orthorhombic BaAu₂SnSe₄ (#23) was studied in PBEsol+D3, where its hole mass (harmonic mean over directions) equals 0.492 m_e.

Within r2SCAN with HSE06 band edges, a Ga_Lu center in Lu₃Ga₅O₁₂ garnet (remark: further charges may be stable) is found to have a transition level above valence band (+1/0) of 1.00 eV, a transition level below conduction band (+1/0) of 4.21 eV, a transition level above valence band (0/-2) of 4.64 eV and a transition level below conduction band (0/-2) of 0.56 eV.